Computed values

Calculations on Ni2CuTa4 (Cmmm) with r2SCAN yield a conventional cell volume of 206.3 Å³, a number of formula units Z of 2 and a volume per atom of 14.74 Å³.

With r2SCAN, we obtain for Zn2Cd3MgSe6 (P3m1) a cell volume V (12 atoms) of 316.2 Å³.

With r2SCAN, we obtain for Cu2Rh4P3 (I4/mmm) a unit cell volume of 248.6 Å³ and a number of formula units Z of 2.

Calculations on Mg2SeTe (I-42d) with PBEsol+D3 yield a cell volume of 470.0 Å³ and a number of formula units Z of 4.

Calculations on Co2YPrI (P-6m2) with PBEsol yield a conventional cell volume of 225.7 Å³, a number of formula units Z of 2 and a volume per atom of 22.57 Å³.

Calculations on La3PSe2 (Immm) with r2SCAN+SOC yield a unit cell volume (12 atoms) of 339.1 Å³.

With r2SCAN+rVV10, we obtain for PaInLiSe3 (P21/m) a conventional cell volume of 335.5 Å³, a number of atoms in the cell of 12 and a volume per atom of 27.96 Å³.

Calculations on InNb2C (R3m) with HSE06 yield a unit cell volume (hexagonal axes) of 186.9 Å³, a number of formula units Z of 3 and a volume per atom of 15.58 Å³.

With r2SCAN, we obtain for SrCuO2 (Cmcm) a unit cell volume (16 atoms) of 228.0 Å³ and a volume per atom of 14.25 Å³.

Calculations on SnHfSr2O6 (P4/mbm) with PBEsol yield a unit cell volume (20 atoms) of 267.8 Å³ and a volume per atom of 13.39 Å³.

With MS0, we obtain for PdSr3Ba2 (Immm) a volume of the unit cell (Z = 2) of 623.0 Å³.

With r2SCAN+rVV10, we obtain for NbNBr (Pmmn) a unit-cell volume (6 atoms) of 115.7 Å³.

Calculations on Ge5C (Imm2) with PBEsol yield a unit-cell volume of 223.3 Å³ and a number of formula units Z of 2.

With PBE, we obtain for CuZr2 (I4/mcm) a volume of the unit cell (12 atoms) of 230.0 Å³ and a volume per atom of 19.17 Å³.

Calculations on AgRu4MoNb2 (P4/mmm) with PET-MAD-S 1.6 (machine-learned potential) yield a unit cell volume of 122.3 Å³, a number of atoms in the cell of 8 and a volume per atom of 15.29 Å³.

Calculations on Cd3MgO4 (Pmmm) with MS-B86bl yield a conventional cell volume of 101.5 Å³ and a number of formula units Z of 1.

Calculations on Zn3Ni (P4/mmm) with PET-OMat-S (machine-learned potential) yield a conventional cell volume (4 atoms) of 53.74 Å³ and a volume per atom of 13.44 Å³.

Calculations on TiFeSn (P63/mmc) with PBEsol yield a conventional cell volume (Z = 2) of 90.43 Å³ and a volume per atom of 15.07 Å³.

With HSE06, we obtain for GdCsSeS (P2/m) a unit-cell volume (Z = 2) of 253.6 Å³.

With r2SCAN, we obtain for Co3U2Ge (P63/mmc) a unit cell volume of 174.5 Å³ and a number of formula units Z of 2.

With TM, we obtain for Pt4Ru2Sc3Zr3 (I4/mmm) a volume of the conventional unit cell (24 atoms) of 421.4 Å³.

With rVV10, we obtain for CaOBr (C2/m) a volume of the conventional unit cell (12 atoms) of 261.0 Å³.

Calculations on Zr2Ni3Si (P63/mmc) with PBEsol yield a unit cell volume (Z = 2) of 165.1 Å³.

Calculations on PtAgCuZn (Pmm2) with r2SCAN yield a unit cell volume (Z = 1) of 57.80 Å³.

Calculations on PtIrCsSi2 (I-4m2) with r2SCAN yield a unit cell volume (10 atoms) of 244.3 Å³ and a volume per atom of 24.43 Å³.

Calculations on MoO3 (Pbcn) with HSE06 yield a conventional cell volume of 450.9 Å³ and a number of formula units Z of 8.

Calculations on Cu2GeSSe2 (Cmc21) with r2SCAN yield a volume of the unit cell of 489.6 Å³ and a number of atoms in the cell of 24.

Calculations on CdZn (Fd-3m) with PBEsol yield a volume of the conventional unit cell of 288.8 Å³ and a number of formula units Z of 8.

Calculations on IrW (P4/mmm) with r2SCAN yield a unit cell volume (Z = 1) of 29.76 Å³.

With PBEsol, we obtain for TiSnSr2O6 (P4/mmm) a conventional cell volume of 126.1 Å³, a number of formula units Z of 1 and a volume per atom of 12.61 Å³.

Calculations on BiLa4Se3 (Pm-3m) with r2SCAN+rVV10 yield a cell volume V of 243.0 Å³ and a number of atoms in the cell of 8.

With PBE, we obtain for Ga2In4Sb3As3 (P-4m2) a volume of the unit cell of 370.9 Å³ and a number of atoms in the cell of 12.